Computed values

Task: estimate the GGA-PBE result for ZrSrC₄ [C2/m, no. 12].
Answer: unit cell volume (Z = 2) 173.1 Å³

Task: estimate the PET-OMAD-S (machine-learned potential) result for ZnW₆SiS₆ [P-6, no. 174].
Answer: unit cell volume 230.3 Å³, number of atoms in the cell 14 and volume per atom 16.45 Å³

Task: estimate the GGA-PBEsol result for Sn₂GeC₅ [P3m1, no. 156].
Answer: unit cell volume 200.9 Å³ and number of atoms in the cell 16

Q: What does r2SCAN+D4 give for SiF₄ [I-43m, no. 217]?
A: The unit cell volume is 147.7 Å³ and the number of formula units Z is 2.

Task: estimate the MS-PBEl result for ZnSr₂O₃ [Immm, no. 71].
Answer: unit cell volume 185.8 Å³ and number of atoms in the cell 12

Task: estimate the GGA-PBEsol result for Ir₃Fe [I4/mmm, no. 139].
Answer: unit cell volume (Z = 2) 107.1 Å³

Q: What does r2SCAN0 give for B1 PbSe?
A: The unit cell volume (Z = 4) is 233.4 Å³.

Q: What does GGA-PBE give for ZrHfZn₂O₆ [P4/mmm, no. 123]?
A: The unit cell volume is 138.5 Å³ and the number of formula units Z is 1.

Task: estimate the r²SCAN result for RuCrV₄ [Cmmm, no. 65].
Answer: unit cell volume (12 atoms) 154.2 Å³

Task: estimate the optB86b-vdW result for YAlTe3 [R3m].
Answer: unit cell volume (hexagonal axes, 15 atoms) 502.8 Å³

Q: What does r²SCAN give for Nb₂Zr₂NaGe₂O [P4/nmm, no. 129]?
A: The unit cell volume (Z = 2) is 286.9 Å³.

Task: estimate the r²SCAN result for AlTm₂Si₂ [Immm, no. 71].
Answer: unit cell volume 194.0 Å³, number of formula units Z 2 and volume per atom 19.40 Å³

Q: What does GGA-PBE give for Cr3Fe3Ge2 [P-6m2]?
A: The unit cell volume is 96.58 Å³ and the number of atoms in the cell is 8.

Q: What does SevenNet-0+D3(BJ) (machine-learned potential) give for SbOBr [P4/nmm, no. 129]?
A: The unit cell volume (6 atoms) is 119.2 Å³ and the volume per atom is 19.87 Å³.

Task: estimate the PET-OMat-S (machine-learned potential) result for GaIn₃N₄ [P-43m, no. 215].
Answer: unit cell volume 119.3 Å³ and number of formula units Z 1

Q: What does GGA-PBE give for CoB [Pnma]?
A: The unit cell volume is 61.87 Å³ and the number of atoms in the cell is 8.

Q: What does GGA-PBEsol give for Ta₂VTi₂C₅ [Cm, no. 8]?
A: The unit cell volume is 202.2 Å³ and the number of atoms in the cell is 20.

Task: estimate the LAK result for Heusler NbCo2Al [Fm-3m].
Answer: unit cell volume 218.6 Å³, number of formula units Z 4 and volume per atom 13.66 Å³

Task: estimate the r2SCAN+rVV10 result for γ-AgMgSb.
Answer: unit cell volume (12 atoms) 272.5 Å³

Task: estimate the r²SCAN result for Mn₄N₃ [P4/mmm, no. 123].
Answer: unit cell volume (Z = 1) 71.05 Å³ and volume per atom 10.15 Å³

Q: What does DFT-LDA give for rutile RuO₂?
A: The unit cell volume (Z = 2) is 60.59 Å³.

Task: estimate the MACE-MPA-0 (machine-learned potential) result for SnZn₂Pb₄Te₇ [R3m, no. 160].
Answer: unit cell volume (hexagonal axes, 42 atoms) 1382 Å³

Task: estimate the r²SCAN result for D022 ZrAl3 [I4/mmm].
Answer: unit cell volume 139.7 Å³ and number of atoms in the cell 8

Task: estimate the r²SCAN result for Bi₇K₃O₉Se₃ [P6₃, no. 173].
Answer: unit cell volume (Z = 2) 1191 Å³